Simulation summary

[r2SCAN meta-GGA] ThNbN₂ in R3̄m: magnetic moment per formula unit = 0.00 μB
[r2SCAN+rVV10] SrPb₃Se₄ in Pm3̄m: magnetic moment per formula unit = 0.00 μB
[DFT (PBEsol)] FeRhNi in I4mm: magnetic moment per formula unit = 3.26 μB
[r2SCAN meta-GGA] MnCo₄ZnGe₂ in P4/mmm (remark: the magnetic order is undecided): magnetic moment per formula unit = 6.34 μB
[r2SCAN+rVV10] Ba₄Zr₃TiO₁₂ in Im3̄m: magnetic moment per formula unit = 0.00 μB
[DFT (PBEsol)] LaAuCo2 in R3m (remark: another spin order may be lower): magnetic moment per formula unit = 2.48 μB
[r2SCAN meta-GGA] TiVO₃ in R3c: magnetic moment per formula unit = 0.00 μB
[r2SCAN meta-GGA] Zr3Nb2Sn2As in I4/m: magnetic moment per formula unit = 0.00 μB
[r2SCAN+U] La2CoSnO6 in C2/m: magnetic moment per formula unit = 0.00 μB
[r2SCAN0] Y₃Fe₅O₁₂ garnet: magnetic moment per formula unit = 5.0 μB
[r2SCAN+rVV10] Sn₂S₃ in R3̄: magnetic moment per formula unit = 0.00 μB
[r2SCAN meta-GGA] NiZnAl₄ in P4/mmm: magnetic moment per formula unit = 0.00 μB
[PBE+U] Na₂LiCr₆O₁₃ in C2/m (remark: another spin order may be lower): magnetic moment per formula unit = 13.00 μB
[r2SCAN meta-GGA] Mn₃Fe₅ in Pmm2: magnetic moment per formula unit = 0.00 μB
[PBEsol+SOC] CeCo₂Ge₂ in I4/mmm: magnetic moment per formula unit = 0.76 μB
[r2SCAN+rVV10] AgCdInS₃ in Cc: magnetic moment per formula unit = 0.00 μB